DFT results

NTiZr4 [C2/c, no. 15]
functional: r2SCAN
density: 6.16 g/cm^3
formation energy with respect to competing phases: 33 meV per atom
cohesive energy Ec: 6.04 eV/atom
DOS at EF: 0.59 per eV per atom

Fe15Pd44B [P4/m]
functional: r2SCAN
density: 10.71 g/cm^3
formation energy with respect to competing phases: 39 meV per atom
cohesive energy Ec: 4.40 eV/atom
DOS at EF: 0.43 per eV per atom

GeSiTe glass (atomic ratio Ge:Si:Te = 38:27:35)
functional: r2SCAN+rVV10
remark: a learned potential made the glass
density: 4.70 g/cm^3

iridium diselenide (IrSe2) [P21/c, no. 14], non-spin-polarized
functional: r2SCAN+rVV10
density: 9.20 g/cm^3
cohesive energy Ec: 4.68 eV/atom

CdHgSe3Zn [Pmm2, no. 25]
functional: r2SCAN
density: 6.344 g/cm^3
mean NN distance: 2.525 angstrom
lattice parameter a: 4.215 angstrom
lattice constant b: 12.70 angstrom
c-axis length: 6.015 angstrom
avg. NN distance at the Se site (4 neighbors): 2.596 angstrom

CuGe2Sr [Cmcm, no. 63]
functional: r2SCAN
density: 5.96 g/cm^3
bulk modulus B: 65.6 GPa

Th3Ga2S2 [R-3m]
functional: r2SCAN
density: 9.25 g/cm^3
formation energy with respect to competing phases: 31 meV per atom
cohesive energy Ec: 5.65 eV/atom
DOS at EF: 0.54 per eV per atom

AlNiTa [Imma, no. 74]
functional: r2SCAN
density: 10.68 g/cm^3
mean NN distance: 2.571 angstrom
lattice parameter a: 4.851 angstrom
lattice constant b: 4.992 angstrom
c-axis length: 6.847 angstrom
avg. NN distance at the Ni site (6 neighbors): 2.436 angstrom

LuNa2S3ScSe [Pm, no. 6]
functional: r2SCAN
density: 4.245 g/cm^3
mean NN distance: 2.699 angstrom
lattice parameter a: 6.694 angstrom
lattice constant b: 3.865 angstrom
c-axis length: 7.039 angstrom
interaxial angle β in the conventional cell: 108.7 deg

Ca2C2Te [C2/m]
functional: r2SCAN
density: 3.43 g/cm^3
formation energy with respect to competing phases: 85 meV per atom
cohesive energy Ec: 5.16 eV/atom

Rb2HfF6 [P-3m1]
functional: r2SCAN
density: 4.99 g/cm^3
formation energy with respect to competing phases: -20 meV per atom
cohesive energy Ec: 5.16 eV/atom

In–W–O glass (30.7 at.% In, 5.8 at.% W and 63.5 at.% O)
functional: r2SCAN+rVV10
remark: a learned potential made the glass
density: 7.014 g/cm^3
elastic modulus: 95.434 GPa
cation coordination number (mean): 5.728
bond length averaged over all bonds: 2.120 angstrom
energy of formation: -1.894 eV/atom

GaGeAsTeSe glass (atomic ratio Ga:Ge:As:Te:Se = 12:26:16:12:34)
functional: a learned potential
density: 4.796 g/cm^3
atomic number density ρ0: 35.489 atoms/nm³
mean coordination number ⟨r⟩: 3.067

CdMgSeTe [Cm, no. 8], superlattice, 2/2 stacking
functional: r2SCAN
density: 5.788 g/cm^3
mean NN distance: 2.809 angstrom
lattice parameter a: 13.60 angstrom
lattice constant b: 4.093 angstrom
c-axis length: 7.185 angstrom
interaxial angle β in the conventional cell: 99.97 deg

CoB glass (atomic ratio Co:B = 65:35)
functional: r2SCAN
remark: a learned potential made the glass
density: 7.928 g/cm^3
mean coordination: 11.86
bond length averaged over all bonds: 2.325 angstrom
energy of formation: -0.035 eV/atom

InNi2P [Pmmn, no. 59]
functional: PBEsol
density: 7.71 g/cm^3
formation energy with respect to competing phases: -24 meV per atom
DOS at EF: 0.41 per eV per atom

La–Hf–O glass (32.1 at.% La, 6.6 at.% Hf and 61.3 at.% O)
functional: r2SCAN+rVV10
remark: a learned potential made the glass
density: 6.831 g/cm^3
elastic modulus: 88.1 GPa
cation coordination number (mean): 6.50
bond length averaged over all bonds: 2.408 angstrom
energy of formation: -3.71 eV/atom

B20 cobalt monogermanide [P213, no. 198]
functional: r2SCAN
density: 9.05 g/cm^3
cohesive energy Ec: 4.32 eV/atom
DOS at EF: 0.25 per eV per atom
observed: CoGe (Ni3Sn4 type, C2/m): density = 8.24 g/cm³ (pycnometric)

Ba3MoO7Tc [Cmcm, no. 63]
functional: r2SCAN
density: 6.79 g/cm^3
formation energy with respect to competing phases: 30 meV per atom
cohesive energy Ec: 5.76 eV/atom
DOS at EF: 0.19 per eV per atom

In3MgSn3 [R-3, no. 148]
functional: r2SCAN
density: 6.65 g/cm^3

CuLaPdSn2 [P4/nmm, no. 129]
functional: r2SCAN
density: 8.22 g/cm^3

BaSr3(O2)4 [Cmmm]
functional: r2SCAN+rVV10
density: 5.08 g/cm^3
formation energy with respect to competing phases: 15 meV per atom
cohesive energy Ec: 4.72 eV/atom

BiScIrO6 [P21/c]
functional: r2SCAN+rVV10
density: 7.95 g/cm^3
formation energy with respect to competing phases: 34 meV per atom
cohesive energy Ec: 5.29 eV/atom